DFT results

Within r2SCAN with HSE06 band edges, a Se-site vacancy in CdZn3Se4 in P-43m (under the most favorable growth conditions for the defect) is found to have a formation energy at the VBM for charge state +2 of -0.52 eV, a formation energy at the VBM for charge state +1 of 1.03 eV, a formation energy at the VBM for charge state 0 of 1.91 eV, a formation energy at the VBM for charge state -1 of 4.27 eV and a formation energy at the VBM for charge state -2 of 6.38 eV. B vacancy in Bi3(TeO6)(BO3) in P63 (in the growth that favours it most) was studied in r2SCAN with HSE06 band edges, where its formation energy at the VBM for charge state +3 equals 1.84 eV, its formation energy at the VBM for charge state +2 equals 0.98 eV, its formation energy at the VBM for charge state +1 equals 1.78 eV, its formation energy at the VBM for charge state 0 equals 3.48 eV, its formation energy at the VBM for charge state -1 equals 4.72 eV and its formation energy at the VBM for charge state -2 equals 6.52 eV. Ge vacancy in Cd2GeSiAs4 in I-4 (in the growth that favours it most) was studied in r2SCAN+rVV10 with HSE06 band edges (remark: further charges may be stable), where its formation energy at the VBM for charge state +2 equals 1.62 eV, its formation energy at the VBM for charge state +1 equals 1.82 eV, its formation energy at the VBM for charge state 0 equals 1.88 eV, its formation energy at the VBM for charge state -1 equals 2.93 eV, its formation energy at the VBM for charge state -2 equals 3.84 eV and its formation energy at the VBM for charge state -3 equals 4.64 eV. Within r2SCAN with HSE06 band edges, Rh on Zn's site in ZnRhF5 in C2/c (in the growth that favours it most) (remark: further charges may be stable) is found to have a formation energy at the VBM for charge state +1 of -0.75 eV and a formation energy at the VBM for charge state 0 of 1.03 eV. Within r2SCAN with HSE06 band edges, Zn-site Al in Ca2ZnO3 in Cmc2_1 (under the most favorable growth conditions for the defect) is found to have a formation energy at the VBM for charge state +1 of -2.77 eV, a formation energy at the VBM for charge state 0 of 1.23 eV and a formation energy at the VBM for charge state -1 of 5.85 eV. Ga-site Sn in Ga2SiSe in I-42d (under the most favorable growth conditions for the defect) was studied in r2SCAN with HSE06 band edges, where its formation energy at the VBM for charge state +1 equals 0.12 eV, its formation energy at the VBM for charge state 0 equals 1.52 eV and its formation energy at the VBM for charge state -1 equals 3.02 eV. Within r2SCAN with HSE06 band edges, O-site F in Bi25GaO39 in P1 (Wyckoff 1a (0.97, 0.59, 0.1), at the chemical potential limit that most favors the defect) is found to have a formation energy at the VBM for charge state +1 of -1.93 eV and a formation energy at the VBM for charge state -1 of 4.10 eV. Within r2SCAN+rVV10 with HSE06 band edges, O-site Cl in Te4O9 in R-3 (18f site at (0.03, 0.18, 0.9), in equilibrium with the host's decomposition products) is found to have a formation energy at the VBM for charge state +1 of 0.10 eV, a formation energy at the VBM for charge state 0 of 2.79 eV and a formation energy at the VBM for charge state -1 of 5.22 eV. H in an interstitial position in Ca2V2O7 in C2/m (under the most favorable growth conditions for the defect) was studied in r2SCAN with HSE06 band edges, where its formation energy at the VBM for charge state +1 equals -2.28 eV, its formation energy at the VBM for charge state 0 equals 1.06 eV and its formation energy at the VBM for charge state -1 equals 5.92 eV. H in an interstitial position in AgScP2Se6 in P-31c (under the most favorable growth conditions for the defect) was studied in r2SCAN+rVV10 with HSE06 band edges, where its formation energy at the VBM for charge state +1 equals 0.58 eV, its formation energy at the VBM for charge state 0 equals 2.32 eV and its formation energy at the VBM for charge state -1 equals 2.60 eV. S-site F in TlGeS2 in Pnma (4c site (0.01, 0.25, 0.92), most favorable growth conditions for this defect) was studied in r2SCAN+rVV10 with HSE06 band edges, where its formation energy at the VBM for charge state +1 equals -0.48 eV and its formation energy at the VBM for charge state -1 equals 1.96 eV. Interstitial Ge in PdGeO4 in C2/m (in equilibrium with the phases into which the crystal would decompose) was studied in r2SCAN+rVV10 with HSE06 band edges (remark: further charges may be stable), where its formation energy at the VBM for charge state +4 equals -4.82 eV and its formation energy at the VBM for charge state +3 equals -3.55 eV. Within r2SCAN+rVV10 with HSE06 band edges, S on O's site in V2O5 in C2/m (site 4i at 0.15 0 0.48, in equilibrium with the phases into which the crystal would decompose) (remark: further charges may be stable) is found to have a formation energy at the VBM for charge state +4 of -4.88 eV, a formation energy at the VBM for charge state +3 of -2.27 eV, a formation energy at the VBM for charge state +1 of 2.71 eV and a formation energy at the VBM for charge state 0 of 4.43 eV. Te-site F in AgInTeS in Cc (under the most favorable growth conditions for the defect) was studied in r2SCAN+rVV10 with HSE06 band edges, where its formation energy at the VBM for charge state +1 equals 0.66 eV and its formation energy at the VBM for charge state -1 equals 2.70 eV. Within r2SCAN with HSE06 band edges, Ag-site Sr in AgCd2GaS4 in I-42m (under the most favorable growth conditions for the defect) is found to have a formation energy at the VBM for charge state +1 of 0.01 eV and a formation energy at the VBM for charge state 0 of 2.08 eV. Within r2SCAN with HSE06 band edges, O-site C in α-B6O (under the most favorable growth conditions for the defect) (remark: further charges may be stable) is found to have a formation energy at the VBM for charge state 0 of 0.34 eV and a formation energy at the VBM for charge state -1 of 2.46 eV.